1. Zr3PtNiCuAl3 (P-6, No. 174): DFT-PBEsol cell volume V 147.6 Å³, number of atoms in the cell 9, volume per atom 16.39 Å³